Simulation summary

crystal  space group  theory  result
RhSb  P63/mmc  r²SCAN  interband part of Im ε(ω) at a photon energy of 0.5 eV 19; interband part of Im ε(ω) at a photon energy of 0.75 eV 22; interband part of Im ε(ω) at a photon energy of 1 eV 24; interband part of Im ε(ω) at a photon energy of 1.25 eV 21; interband part of Im ε(ω) at a photon energy of 1.5 eV 16; interband part of Im ε(ω) at a photon energy of 2 eV 13
orthorhombic Ga2Zn2Hf3  Immm, No. 71  r²SCAN  interband part of Im ε(ω) at a photon energy of 0.5 eV 47; interband part of Im ε(ω) at a photon energy of 0.75 eV 30; interband part of Im ε(ω) at a photon energy of 1 eV 19; interband part of Im ε(ω) at a photon energy of 1.25 eV 16; interband part of Im ε(ω) at a photon energy of 1.5 eV 15; interband part of Im ε(ω) at a photon energy of 2 eV 14
ErZnTl  P63/mmc  r²SCAN  interband part of Im ε(ω) at a photon energy of 3 eV 14; interband part of Im ε(ω) at a photon energy of 5 eV 7.6
Ca3Ag3In8  Immm  r²SCAN  interband part of Im ε(ω) at a photon energy of 3 eV 13; interband part of Im ε(ω) at a photon energy of 5 eV 4.2
B2 CoTi  -  r²SCAN  interband part of Im ε(ω) at a photon energy of 3 eV 30; interband part of Im ε(ω) at a photon energy of 5 eV 8.8
hexagonal PdCaTe  P6_3mc, No. 186  r²SCAN  interband part of Im ε(ω) at a photon energy of 0.5 eV 3.5; interband part of Im ε(ω) at a photon energy of 0.75 eV 2.8; interband part of Im ε(ω) at a photon energy of 1 eV 2.6; interband part of Im ε(ω) at a photon energy of 1.25 eV 2.8; interband part of Im ε(ω) at a photon energy of 1.5 eV 3.7; interband part of Im ε(ω) at a photon energy of 2 eV 7.8
monoclinic CuZrY  C2/m, No. 12  r²SCAN  interband part of Im ε(ω) at a photon energy of 3 eV 10; interband part of Im ε(ω) at a photon energy of 5 eV 6.2
CaLa2CoSn  P4/mmm  r²SCAN  interband part of Im ε(ω) at a photon energy of 0.5 eV 27; interband part of Im ε(ω) at a photon energy of 0.75 eV 47; interband part of Im ε(ω) at a photon energy of 1 eV 42; interband part of Im ε(ω) at a photon energy of 1.25 eV 25; interband part of Im ε(ω) at a photon energy of 1.5 eV 20; interband part of Im ε(ω) at a photon energy of 2 eV 13